First-principles data

Task: estimate the r2SCAN+U and HSE06 result for NiMnP2O7 in C2 (remark: signs depend on the cell's orientation).
Answer: piezoelectric stress coefficient e34 -0.52 C m⁻² and piezoelectric stress coefficient e36 -0.48 C m⁻²

Q: What does PBEsol give for monoclinic Cu2CoIrS4 in #6?
A: The longitudinal wave velocity of the polycrystalline aggregate is 5.043 km s⁻¹, the aggregate shear-wave velocity VS is 2.217 km s⁻¹ and the Debye temperature from elastic constants is 291.2 K.

Q: What does r2SCAN give for rhombohedral PdAu6 in #166?
A: The Fermi-level DOS projected onto Pd 4d orbitals (per eV per Pd atom) is 0.34 and the Fermi-level DOS projected onto Au 5d orbitals (per eV per Au atom) is 0.080.

Task: estimate the r2SCAN+rVV10 result for Cs8Bi2Te in Immm.
Answer: average volume per atom 51.4 Å³/atom

Task: estimate the r2SCAN+rVV10 with HSE06 band edges result for the tetragonal ZnSnP2(110)/orthorhombic Sr2Nb2O7(010) heterojunction.
Answer: valence band offset of ZnSnP2 with respect to Sr2Nb2O7 3.52 eV and conduction band offset of ZnSnP2 with respect to Sr2Nb2O7 1.19 eV

Q: What does r2SCAN give for tetragonal Hf2CoRh in #123?
A: The Re(ε) at 633 nm is 3.3 and the dielectric loss factor ε″ at 633 nm wavelength is 14.

Q: What does SCAN+rVV10 give for GaAlTe2 in P-6m2?
A: The computed minimum direct energy gap is 1.263 eV.

Task: estimate the r2SCAN+rVV10 result for monoclinic lanthanum calcium oxyborate in #8.
Answer: bulk modulus B0 106 GPa

Task: estimate the r2SCAN+rVV10 result for cubic ZrO2(111) covered by trigonal Ag2F(01-11) (remark: this method failed a lab check: work of separation).
Answer: work of separation per unit area 1.16 J/m^2

Q: What does r2SCAN with independent particles and HSE06's gap, where absorption reaches 1 per μm give for Bi2ZnB2O7 in Pba2 (on the r2SCAN structure) (remark: by direct transitions alone, 0.77 eV above the indirect gap)?
A: The computed optical band gap is 4.49 eV.
Measurements on Bi2ZnB2O7 (phase not stated) find a band gap of 3.03 eV.

Task: estimate the r2SCAN+rVV10 with dielectric-dependent hybrid r2SCAN band edges result for the tetragonal HgCdTe2(100) [zincblende (110)]/tetragonal InGaSb2(100) [zincblende (110)] heterojunction, lattice match 3 (remark: not checked against measurements).
Answer: valence band offset of HgCdTe2 with respect to InGaSb2 -0.63 eV and conduction band offset of HgCdTe2 with respect to InGaSb2 -0.19 eV

Q: What does r2SCAN+rVV10 give for a-(SiO2)0.316(SrO)0.294(Al2O3)0.13(ZrO2)0.26 (remark: a learned potential made the glass)?
A: The harmonic lattice specific heat CV at 100 K is 0.224 kJ/(kg K), the harmonic lattice specific heat CV at 150 K is 0.334 kJ/(kg K), the harmonic lattice specific heat CV at 200 K is 0.421 kJ/(kg K), the harmonic lattice specific heat CV at 250 K is 0.490 kJ/(kg K), the harmonic lattice specific heat CV at 300 K is 0.544 kJ/(kg K) and the harmonic lattice specific heat CV at 400 K is 0.618 kJ/(kg K).

Task: estimate the r2SCAN result for cubic Li4GaF7 in #216.
Answer: valence-band separation Ev1 − Ev2 0.00 eV

Q: What does r2SCAN+rVV10 give for C12H8BrCuN2 in P-1?
A: The magnitude of e²qQ/h at the Br site is 96.2 MHz and the max. NQR freq. (Br) is 54.6 MHz.

Q: What does PBEsol give for rhombohedral ScInSe2 in #166 (remark: doubtful: it relaxed to a cell whose proportions differ from the given one's by over 8%)?
A: The average volume per atom is 24.2 Å³/atom.

Task: estimate the r2SCAN result for ScHfPtZn in F-43m.
Answer: stiffness matrix element C11 173 GPa, stiffness matrix element C12 117 GPa and stiffness matrix element C44 55.1 GPa